YAlSbAsO8 in I-4m2, tetragonal by PBEsol → volume 12.1 Å³/atom
AgNiF6 in P21/c by r2SCAN+U → volume 12.4 Å³/atom
Ca4CdO5 in I4/m, tetragonal by HSEsol → volume 13.2 Å³/atom
La2ScAl in P4mm, tetragonal by r²SCAN → volume 28.8 Å³/atom